DFT results

Within r2SCAN with HSE06 band edges, BeTe (110) contacted by Ni₂Si (remark: this method failed a lab check: a barrier's change between two contacts on one III–V crystal; this method failed a lab check: a barrier's change between two nitrides or other such compounds on Si or Ge) is found to have a barrier height ΦBn of 1.73 eV and a barrier height ΦBp of 0.675 eV.
C2/m Ni3Sn4(100) on I41/a AgTcO4(101) was studied in r2SCAN+rVV10 with HSE06 band edges (remark: this method failed a lab check: a barrier's change between two metals on one substrate), where its barrier height ΦBn equals 0.29 eV and its barrier height ΦBp equals 2.23 eV.
Within r2SCAN+rVV10 with HSE06 band edges, cubic NbC (100) on a rhombohedral MgCN₂ (01-12) substrate (remark: this method failed a lab check: a barrier's change between two metals on one substrate) is found to have a barrier height ΦBn of 2.00 eV and a barrier height ΦBp of 3.02 eV.
Within r2SCAN+rVV10 with HSE06 band edges, hexagonal Hf (0001) on a monoclinic AlGa₃N₄ (010) [wurtzite (11-20)] substrate (remark: this method failed a lab check: a barrier's change between two metals on one substrate) is found to have a barrier height ΦBn of 0.88 eV and a barrier height ΦBp of 2.85 eV.